DFT results

Calculations on Ni2CrO5 (I4_1/amd) with hybrid DFT (HSE06) yield a mean altermagnetic splitting in HSE06 of 0.069 eV.